DFT results

formula, symmetry, case, functional, result, experiment
rock-salt TaC, -, -, DFT (r2SCAN), S_vib(50 K) 3.4 J/(mol K); S_vib(100 K) 13.0 J/(mol K); S_vib(200 K) 29.4 J/(mol K); S_vib(298 K) 42.6 J/(mol K); S_vib(600 K) 72.0 J/(mol K); S_vib(1000 K) 96.0 J/(mol K), standard entropy 42.37 J/(mol K) (298 K)
AgCuBr6, P312, -, PBEsol+DMFT, Sommerfeld constant 11.696 mJ/(mol K²), -
Au2AgGa, Pmc21, -, "PET-MAD, harmonic, at constant volume, on a structure that the potential relaxed and DFT didn't", "constant-volume heat capacity CV at 298 K (MLIP, harmonic approximation) 97.6 J/(mol K)", -
ordered Ta0.5Nb0.5C, I41/amd, -, PBEsol+DMFT, Sommerfeld constant 1.646 mJ/(mol K²), -
Y3NiGa3Sn2, P-62m, -, DFT (r2SCAN), energy above hull (E_hull) 75 meV/atom; cohesive energy per atom 4.23 eV/atom; total density of states (TDOS) at EF 0.53 per eV per atom; Sommerfeld parameter γ from the bare DOS at EF 11.16 mJ/(mol K²); density 6.60 g cm⁻³; formation enthalpy with spin-orbit coupling -0.666 eV/atom, -
Sr3Ag4In4, Immm, -, DFT (r2SCAN), energy above hull (E_hull) 41 meV/atom; cohesive energy per atom 2.80 eV/atom; total density of states (TDOS) at EF 0.42 per eV per atom; Sommerfeld parameter γ from the bare DOS at EF 10.9 mJ/(mol K²); density 6.60 g cm⁻³, -
Ba6As2I3Cl, C2/m, -, r2SCAN+rVV10, energy above hull (E_hull) 6 meV/atom; cohesive energy per atom 3.91 eV/atom; total density of states (TDOS) at EF 0.39 per eV per atom; Sommerfeld parameter γ from the bare DOS at EF 11.0 mJ/(mol K²); density 4.92 g cm⁻³; formation enthalpy with spin-orbit coupling -1.813 eV/atom, -
Ba2Au4Sn3Bi, P-4m2, -, DFT (r2SCAN), energy above hull (E_hull) 12 meV/atom; cohesive energy per atom 3.60 eV/atom; total density of states (TDOS) at EF 0.45 per eV per atom; Sommerfeld parameter γ from the bare DOS at EF 10.6 mJ/(mol K²); density 9.99 g cm⁻³; formation enthalpy with spin-orbit coupling -0.618 eV/atom, -
ordered CaGa1.5Al0.5, Fmmm, -, DFT (r2SCAN), energy above hull (E_hull) 36 meV/atom; cohesive energy per atom 3.22 eV/atom; total density of states (TDOS) at EF 0.46 per eV per atom; Sommerfeld parameter γ from the bare DOS at EF 3.27 mJ/(mol K²); density 3.77 g cm⁻³, -
SrAuZn2Sn, Imm2, -, DFT (r2SCAN), energy above hull (E_hull) 59 meV/atom; cohesive energy per atom 2.75 eV/atom; total density of states (TDOS) at EF 0.41 per eV per atom; Sommerfeld parameter γ from the bare DOS at EF 4.85 mJ/(mol K²); density 7.93 g cm⁻³; formation enthalpy with spin-orbit coupling -0.472 eV/atom, -
BaAl2Te4, I422, -, DFT-PBEsol, lowest optical phonon frequency at Γ (imaginary shown as negative) 26.30 cm⁻¹; isotropically averaged linear thermal expansion coefficient (TEC) at 300 K 14.65 ppm/°C; basal-plane linear expansion coefficient α⊥ at 300 K 17.49 ppm/°C; c-axis coefficient of thermal expansion (CTE) at 300 K 8.974 ppm/°C; Grüneisen γ(300 K) 0.963; Cp at 300 K 167.30 J/(mol K), -
Ta2NiRu5B2, P4/mbm, -, DFT (r2SCAN), energy above hull (E_hull) 21 meV/atom; cohesive energy per atom 6.87 eV/atom; total density of states (TDOS) at EF 0.44 per eV per atom; Sommerfeld parameter γ from the bare DOS at EF 10.4 mJ/(mol K²); density 12.58 g cm⁻³; formation enthalpy with spin-orbit coupling -0.428 eV/atom, -
Sc4TeSe, P21/m, -, DFT (r2SCAN), energy above hull (E_hull) 103 meV/atom; cohesive energy per atom 4.46 eV/atom; total density of states (TDOS) at EF 0.65 per eV per atom; Sommerfeld parameter γ from the bare DOS at EF 9.12 mJ/(mol K²); density 4.82 g cm⁻³; formation enthalpy with spin-orbit coupling -0.969 eV/atom, -
Sr3Rh3Sn, Cmcm, -, DFT (r2SCAN), energy above hull (E_hull) 16 meV/atom; cohesive energy per atom 4.04 eV/atom; total density of states (TDOS) at EF 0.55 per eV per atom; Sommerfeld parameter γ from the bare DOS at EF 9.10 mJ/(mol K²); density 6.55 g cm⁻³; formation enthalpy with spin-orbit coupling -0.467 eV/atom, -
antiperovskite Cr3GaN, Pm-3m, -, PBEsol+DMFT, Sommerfeld constant 22.780 mJ/(mol K²), -
MgMo2O4, Fd-3m, at 12 GPa, PBEsol+DMFT, Sommerfeld constant 3.794 mJ/(mol K²), -